Calculated properties

Calculations on K2AgSb (Cmcm) (-1.5% uniaxial strain along [100]) with r²SCAN yield a distance from antimony to the furthest atom in its first coordination sphere of 2.704 angstrom and a mean transverse normal strain of 0.206 %.